Calculations on BaCu2Te2Se6 (No. 2) with r²SCAN+rVV10 yield a principal EFG component Vzz at the Ba site of 7.01 ×10²¹ V/m², an asymmetry parameter η of the Ba EFG tensor of 0.82, a Ba quadrupolar coupling constant CQ (absolute value) of 40.0 MHz, a highest NQR transition frequency for Ba of 22.1 MHz, a principal EFG component Vzz at the Cu site of -4.47 ×10²¹ V/m² and an asymmetry parameter η of the Cu EFG tensor of 0.30.

Calculations on I41md NbAs(001) on I41/amd YSi2(001) with r²SCAN+rVV10 yield a shortest nearest-neighbor distance across the interface of 2.47 Å.

With r²SCAN+U and HSE06, we obtain for CsCrF4 (No. 189) a largest longitudinal component of the piezoelectric stress tensor in any direction of 0.00 C/m², a longitudinal piezoelectric d constant maximised over direction of 0.1 pC/N, a maximum shear piezoelectric coefficient d of 0.1 pC/N, a magnitude of the hydrostatic piezoelectric strain constant of 0.0 pC/N, a maximum longitudinal g coefficient of 1.1 mV m/N and a maximum piezoelectric coupling k² for the thickness mode of 0.0 %.

Calculations on Cr3TeI7 (No. 156) with r²SCAN+U+rVV10 yield a theoretical direct gap Eg^dir of 1.00 eV and a theoretical SOC-corrected band gap of 0.45 eV.

With r²SCAN, we obtain for SrAu2ZnSi (No. 119) an intraband plasma frequency of 4.89 eV, a √⟨v_F²⟩ of 7.67 ×10⁵ m/s, a figure of merit ρ0λ of 17.1 ×10⁻¹⁶ Ω m², a lowest Drude plasma frequency of 3.89 eV, a largest principal plasma frequency of 5.32 eV and a ρλ product along the best axis of 13.9 ×10⁻¹⁶ Ω m².

With r²SCAN shifted to the HSE06 gap + SOC, we obtain for Li2PbSnCl6 (No. 146) an energy at which direct absorption first reaches 1 per micrometre of 3.92 eV, a theoretical absorption edge offset above Eg of 0.10 eV, an energy at which direct absorption first reaches 10 per micrometre of 4.01 eV, an α at 589 nm (direct transitions only) of 0.00 per μm and a η_max of an ideal 0.5 μm thick solar cell (direct transitions only) of 0.1 %.

Calculations on La2PtGe2 (C2/m) with r²SCAN yield a modulus of rigidity (G) of 37.8 GPa, an elastic modulus of 97.6 GPa, a transverse contraction ratio of 0.29, a ρ_calc of 8.32 g/cm³, a bulk modulus of 74.9 GPa and a universal anisotropy index A^U of 0.50.

Calculations on HgMg3Se2Te2 (No. 160) with r²SCAN yield a V/N of 30.4 Å3/atom.

With r²SCAN, we obtain for TaMnZn (R-3m) a principal EFG component Vzz at the Mn site of -1.61 ×10²¹ V/m², an asymmetry parameter η of the Mn EFG tensor of 0.24, a Mn quadrupolar coupling constant CQ (absolute value) of 12.8 MHz and a highest NQR transition frequency for Mn of 3.80 MHz.

With r²SCAN, we obtain for chalcopyrite AgAlSe2 (I-42d) a lattice dilation term of the bandgap temperature coefficient at 300 K of -0.07 meV/K, a zero-point lattice expansion (ZPLE) contribution to the band gap ZPR of -16 meV and a thermal expansion contribution to the band gap renormalization at 300 K (including zero-point expansion) of -26 meV.

With r²SCAN, we obtain for Hf4ZrN6 (Cmcm) a D(EF) of 0.23 per eV per atom.

Calculations on HfTiSe2Te2 (P2/m) with optB88-vdW yield a softest optical mode frequency at q = 0 (negative if unstable) of -109.9 cm^-1.

With r²SCAN, we obtain for NbV6Mo2 (No. 12) a closest atom–atom distance of 2.562 Å.

With r²SCAN, we obtain for Ti2Pd6Pt (No. 12) a K0 of 199 GPa.

With r²SCAN+rVV10, we obtain for BaSr2Bi2 (No. 164) an electron DOS mass mde of 1.4 m_e, an electron effective density of states (Nc) at 300 K of 4.1e+19 cm^-3, an E_CB2 − E_CB1 of 0.60 eV, an effective mass of a hole (m*h) of 0.67 m_e, a m*_DOS,h of 1.6 m_e and a hole effective density of states (Nv) at 300 K of 4.9e+19 cm^-3.

With r²SCAN, we obtain for Cs6Sn2O7 (No. 14) a modulus of rigidity (G) of 13 GPa and an elastic modulus of 33 GPa.